First-principles data

B12 La1 Sn1 [Fm-3m] by DFT (r2SCAN) (remark: metallic, and in good metals electrons carry most of the heat) -> B/G 1.58, speed of sound (longitudinal) 8.36 km/s, transverse elastic wave velocity vt 4.90 km/s, average elastic wave velocity vm 5.44 km/s, Debye temp. 742 K, theoretical minimum κL 2.1 W m-1 K-1
Au2 Ge1 S2 Se2 Sr1 [P2_12_12] by hybrid DFT (HSE06) -> a-axis lattice constant 7.590 angstrom, length of lattice vector b 8.652 angstrom, lattice constant c 6.519 angstrom, mass density 6.022 g/cm3, ⟨dNN⟩ 2.401 angstrom